DFT results

According to r²SCAN+rVV10 with HSE06 band edges, Pm-3m SrTiO3(110) on F-43m LiZnP(110) has a valence band offset Ev(SrTiO₃) − Ev(LiZnP) of -3.04 eV and a conduction band offset Ec(SrTiO₃) − Ec(LiZnP) of -1.56 eV. At the r²SCAN+rVV10 with HSE06 band edges level, the Rh₂S₃(100) [Pbcn]/ZnAl₂Te₄(100) [I4̄] interface shows a valence band offset Ev(Rh₂S₃) − Ev(ZnAl₂Te₄) of 1.22 eV and a conduction band offset Ec(Rh₂S₃) − Ec(ZnAl₂Te₄) of 0.17 eV. At the r²SCAN+rVV10 with HSE06 band edges level, R-3c Al2O3(01-12) on Pca21 ZrO2(110) shows a valence band offset Ev(Al₂O₃) − Ev(ZrO₂) of -0.492 eV and a conduction band offset Ec(Al₂O₃) − Ec(ZrO₂) of 2.20 eV. According to r²SCAN+rVV10 with HSE06 band edges, the SbI₃(011̄2) [R3̄]/PbTiO₃(100) [P4mm] interface has a valence band offset Ev(SbI₃) − Ev(PbTiO₃) of -0.13 eV and a conduction band offset Ec(SbI₃) − Ec(PbTiO₃) of -0.80 eV. At the r²SCAN+rVV10 with HSE06 band edges level, the CoAl₂O₄(100) [Fd3̄m]/Ge(100) [Fd3̄m] interface shows a valence band offset Ev(CoAl₂O₄) − Ev(Ge) of -2.11 eV and a conduction band offset Ec(CoAl₂O₄) − Ec(Ge) of 2.31 eV. According to r²SCAN+rVV10 with HSE06 band edges, the MoS₂(0001) [R3m]/MgF₂(101) [P4₂/mnm] interface has a valence band offset Ev(MoS₂) − Ev(MgF₂) of 4.91 eV and a conduction band offset Ec(MoS₂) − Ec(MgF₂) of -3.31 eV. At the r²SCAN+rVV10 with HSE06 band edges level, the CoAsS(100) [Pca2₁]/Si(100) [Fd3̄m] interface, coincidence cell 2 shows a valence band offset Ev(CoAsS) − Ev(Si) of -0.617 eV and a conduction band offset Ec(CoAsS) − Ec(Si) of 0.0512 eV. According to r²SCAN+rVV10 with HSE06 band edges, F-43m InP(110) on P-4m2 AlGaAs2(112) [zincblende (110)], fit 2 (remark: not checked against measurements) has a valence band offset Ev(InP) − Ev(AlGaAs₂) of -0.15 eV and a conduction band offset Ec(InP) − Ec(AlGaAs₂) of -0.51 eV. According to r²SCAN+rVV10 with HSE06 band edges, the LiBr(110) [Fm3̄m]/HfO₂(101̄) [P2₁/c] interface, coincidence cell 2 has a valence band offset Ev(LiBr) − Ev(HfO₂) of 0.982 eV and a conduction band offset Ec(LiBr) − Ec(HfO₂) of 1.45 eV. At the r²SCAN+rVV10 with HSE06 band edges level, the BN(110) [F4̄3m]/ZnSnSb₂(110) [I4̄2d] interface shows a valence band offset Ev(BN) − Ev(ZnSnSb₂) of -2.88 eV and a conduction band offset Ec(BN) − Ec(ZnSnSb₂) of 2.55 eV. According to r²SCAN+rVV10 with HSE06 band edges, Pm-3m SrZrO3(100) on P42/mnm MgF2(100) has a valence band offset Ev(SrZrO₃) − Ev(MgF₂) of 3.04 eV and a conduction band offset Ec(SrZrO₃) − Ec(MgF₂) of -1.75 eV. At the r²SCAN+rVV10 with HSE06 band edges level, P-4m2 HgCdTe2(001) [zincblende (100)] on P4mm BaTiO3(100) shows a valence band offset Ev(HgCdTe₂) − Ev(BaTiO₃) of 2.44 eV and a conduction band offset Ec(HgCdTe₂) − Ec(BaTiO₃) of -0.41 eV. At the r²SCAN+rVV10 with HSE06 band edges level, the ZnSnSb₂(110) [I4̄2d]/InSb(110) [F4̄3m] interface shows a valence band offset Ev(ZnSnSb₂) − Ev(InSb) of 0.0635 eV and a conduction band offset Ec(ZnSnSb₂) − Ec(InSb) of 0.337 eV. At the r²SCAN+rVV10 with HSE06 band edges level, the InSe(0001) [P6₃/mmc]/Ag₃AsSe₃(112̄0) [R3c] interface shows a valence band offset Ev(InSe) − Ev(Ag₃AsSe₃) of -1.14 eV and a conduction band offset Ec(InSe) − Ec(Ag₃AsSe₃) of -1.36 eV. According to r²SCAN+rVV10 with HSE06 band edges, the Sr₂Sn(100) [Pnma]/Cs₂SnCl₆(100) [Fm3̄m] interface has a valence band offset Ev(Sr₂Sn) − Ev(Cs₂SnCl₆) of 2.91 eV and a conduction band offset Ec(Sr₂Sn) − Ec(Cs₂SnCl₆) of -0.49 eV. At the r²SCAN+rVV10 with HSE06 band edges level, the AgAlS₂(101) [I4̄2d]/CdSe(110) [F4̄3m] interface shows a valence band offset Ev(AgAlS₂) − Ev(CdSe) of -0.511 eV and a conduction band offset Ec(AgAlS₂) − Ec(CdSe) of 1.29 eV. At the r²SCAN+rVV10 with HSE06 band edges level, the HfO₂(110) [Pca2₁]/ZnTe(110) [F4̄3m] interface shows a valence band offset Ev(HfO₂) − Ev(ZnTe) of -3.26 eV and a conduction band offset Ec(HfO₂) − Ec(ZnTe) of 0.75 eV. According to r²SCAN+rVV10 with HSE06 band edges, the CsCl(110) [Pm3̄m]/La₂SiO₅(010) [P2₁/c] interface has a valence band offset Ev(CsCl) − Ev(La₂SiO₅) of -0.429 eV and a conduction band offset Ec(CsCl) − Ec(La₂SiO₅) of -0.0828 eV. According to r²SCAN+rVV10 with HSE06 band edges, the InNbO₄(010) [P2/c]/BeSe(110) [F4̄3m] interface has a valence band offset Ev(InNbO₄) − Ev(BeSe) of -2.82 eV and a conduction band offset Ec(InNbO₄) − Ec(BeSe) of -1.28 eV. At the r²SCAN+rVV10 with HSE06 band edges level, the Cu₂SiS₃(010) [Cc]/ZrO₂(100) [P4₂/nmc] interface shows a valence band offset Ev(Cu₂SiS₃) − Ev(ZrO₂) of 3.56 eV and a conduction band offset Ec(Cu₂SiS₃) − Ec(ZrO₂) of 0.374 eV. At the r²SCAN+rVV10 with HSE06 band edges level, P-3m1 BaMg2P2(0001) on Pmn21 Ag3AsS4(010) shows a valence band offset Ev(BaMg₂P₂) − Ev(Ag₃AsS₄) of 0.404 eV and a conduction band offset Ec(BaMg₂P₂) − Ec(Ag₃AsS₄) of 0.572 eV. At the r²SCAN+rVV10 with HSE06 band edges level, the Ca₂Ta₂O₇(110) [Fd3̄m]/ScNiSb(110) [F4̄3m] interface shows a valence band offset Ev(Ca₂Ta₂O₇) − Ev(ScNiSb) of -3.43 eV and a conduction band offset Ec(Ca₂Ta₂O₇) − Ec(ScNiSb) of -0.08 eV.